First-principles data

r2SCAN run on Cr₄Al₃GaMg₄S₁₆ in No. 10 finished: E_f = -1.27 eV per atom
r2SCAN+rVV10 with HSE06 band edges run on chalcopyrite Ga₂SbAs, antimony vacancy (V_{Sb}), in the growth that favours it most finished: midgap formation energy = 2.56 eV
r2SCAN+rVV10 with HSE06 band edges run on HfW₂(100) deposited on InPO₄(011) (remark: this method failed a lab check: a barrier's change between two metals on one substrate) finished: n-type Schottky barrier = 0.69 eV, p-type Schottky barrier = 3.84 eV
r2SCAN run on Ga₂BeS₄ in No. 82 finished: main component V_zz of the EFG tensor at Be = 0.023 ×10²¹ V/m², Be quadrupolar asymmetry parameter η_Q = 0.00, Be quadrupolar coupling constant C_Q (absolute value) = 0.029 MHz, highest Be NQR frequency = 0.015 MHz, main component V_zz of the EFG tensor at S = -11.1 ×10²¹ V/m², S quadrupolar asymmetry parameter η_Q = 0.43
r2SCAN+rVV10 run on Mo(110) on RhSi(001) (FeSi structure) finished: ideal work of separation (W_sep) = 4.20 J/m^2, work of adhesion (lesser of the work of separation and twice the metal surface energy) = 4.20 J/m^2, equilibrium wetting angle θ_eq = 76 degrees, interfacial distance = 1.99 Å
r2SCAN run on Pt₄Ni₄Fe in No. 139 finished: second-order elastic constant C11 = 386 GPa, second-order elastic constant C12 = 129 GPa, second-order elastic constant C13 = 184 GPa, second-order elastic constant C33 = 334 GPa, second-order elastic constant C44 = 134 GPa, second-order elastic constant C66 = 67.0 GPa
r2SCAN+U shifted to the HSE06 gap run on MoCaSiO₅ in No. 15 finished: refractive index for 589 nm light polarised parallel to the c-axis = 1.09, real part of the refractive index for E ∥ b at 589 nm = 1.94, index of refraction for 589 nm light polarized perpendicular to the bc-plane = 1.96
PBEsol run on Sn₄CuAg₄Au in No. 6, +2% biaxial strain in the (001) plane finished: strain energy E_s = 3.890 meV/atom, direction-averaged in-plane stress σ_ip (positive for tension) = 1.472 GPa
r2SCAN run on HfSiO₄ in No. 141 finished: second-order elastic constant C11 = 447 GPa, second-order elastic constant C12 = 69.2 GPa, second-order elastic constant C13 = 156 GPa, second-order elastic constant C33 = 501 GPa, second-order elastic constant C44 = 116 GPa, second-order elastic constant C66 = 53.5 GPa
r2SCAN run on Hg2Ir2O7 in Fd-3m, neutral O vacancy finished: total magnetic moment change ΔM upon vacancy formation = -6.52 Bohr magnetons
r2SCAN+rVV10 shifted to the HSE06 gap run on UCa₂K₂Se₆ in No. 12 finished: index of refraction at 589 nm almost perpendicular to the ab-plane = 2.37, index of refraction at 589 nm along a principal axis tilted 7° from a = 2.61, real part of the refractive index for E ∥ b at 589 nm = 2.66
r2SCAN+rVV10 run on Fm-3m ZrN(100) on P21 HfZrO4(001) [ferroelectric hafnia (100)] (remark: this method failed a lab check: work of separation) finished: separation work = 2.08 J/m^2
r2SCAN with HSE06 band edges run on alpha-ZnP₂ in No. 96, hydrogen in an interstitial position (Hᵢ), in the growth that favours it most finished: midgap formation energy = 1.62 eV
r2SCAN run on GaRh₄Sr₂As₃ in No. 115 finished: interband contribution to ε_2 at 0.5 eV = 71, interband contribution to ε_2 at 0.75 eV = 46, interband contribution to ε_2 at 1 eV = 35, interband contribution to ε_2 at 1.25 eV = 26, interband contribution to ε_2 at 1.5 eV = 23, interband contribution to ε_2 at 2 eV = 13
r2SCAN + spin-orbit coupling run on Ag₃N₅O₆ in No. 36, conduction electrons finished: Seebeck coefficient α for a doping density of 1e+18/cm³ at room temperature = -656 μV/K, Seebeck coefficient α for a doping density of 1e+19/cm³ at room temperature = -458 μV/K, Seebeck coefficient α for a doping density of 1e+20/cm³ at room temperature = -263 μV/K, Seebeck coefficient α for a doping density of 1e+21/cm³ at room temperature = -96 μV/K
r2SCAN run on PdZr₃Hf₃Sb₂ in No. 189, +1.5% biaxial strain in the (0001) plane finished: strain perpendicular to the (0001) plane = -1.325 %
r2SCAN run on Cs₂KSrPb₂PoC₂O₆F₃ in No. 156 finished: total magnetic moment per atom = 0.00 μ_B/atom
r2SCAN run on Y₆As₅F in No. 12 finished: CIELAB lightness = 63, CIE a* = -4, CIE b* = 0.00, CIELAB chroma = 4
r2SCAN run on SnCa₃Si₂O₉ in No. 14 finished: electron DOS effective mass = 0.54 m₀, N_c at room temperature = 1e+19 cm^-3, energy offset of the second conduction band from the first = 0.78 eV, hole effective mass m_h* = 12 m₀, hole density-of-states effective mass = 12 m₀, valence-band effective DOS at room temperature = 1e+21 cm^-3
r2SCAN run on TiAg₂TeO₆ in No. 146 finished: volume per atom = 13.2 A^3/atom
r2SCAN run on InAlN2 in Pna21 finished: compressive thermal stress along a per unit temperature rise in a fixed cell at room temperature = 1.9 MPa/K, thermal pressure coefficient along the b axis at room temperature = 2.0 MPa/K, thermal pressure coefficient along the c axis at room temperature = 1.7 MPa/K
r2SCAN run on GaN(0001̄)–ZrAs interface finished: specific interfacial energy = 0.17 J/m^2
HSE06 run on Ag₃Co₄Ir in No. 156, (112̄0) slab, 6.7 Å film finished: calculated bandgap energy = 0.00 eV
r2SCAN run on fluorite-type NiSi₂ in No. 225, silicon-vacancy-assisted migration of silicon-site phosphorus finished: 3D migration barrier = 1.45 eV, energy of the highest saddle point for an impurity jump = 1.08 eV